Simulation summary

CoMnZn2 (space group I4/mmm), pressurized to 6 GPa by DFT-r2SCAN -> magnetization M 1.2 μ_B/atom
Ag2SeO4 (space group Fddd) by HSEsol -> magnetization M 0.0 μ_B/atom
BiCrO3 (space group Pnma) by r2SCAN+U -> magnetization M 0.0 μ_B/atom; vs measured: BiCrO3 (C2/c): saturation moment per atom 0.01 μB (in a saturating field, approximate weak net moment of antiferromagnet, below 120 K)
S4Se2V2Zr (space group P-3m1), ε_biax = -2.25% in the (0001) plane, all other strains zero by r2SCAN+rVV10 -> magnetization M 0.2 μ_B/atom